First-principles data

Calculations on monoclinic Pd₅Te₄ (P2/c) with r2SCAN+rVV10 yield a net moment per formula unit of 0.00 μB. Calculations on PSI (Ama2) with HSE06+D3 yield a total magnetic moment per formula unit of 0.00 μB. Calculations on triclinic Au₄P₂S₆ (P-1) with PBE yield a total spin moment of 0.00 μB per formula unit. With r2SCAN+U, we obtain for SrLaFeTiO6 (F-43m) a net magnetic moment of 0.00 μB per formula unit. With PBEsol, we obtain for cubic CrPt₁₂ (Im-3) (remark: not the ground state; doubtful) a magnetic moment of 0.94 μB per formula unit. With r2SCAN, we obtain for PdGa2 (Fm-3m) a magnetic moment of 0.00 μB/formula unit. With r2SCAN, we obtain for orthorhombic LiLu₄FeO₈ (Cmmm) a net magnetisation per formula unit of 0.00 μ_B. With PBE, we obtain for LiMnPdGe (F-43m) a total magnetic moment per formula unit of 4.0 μB.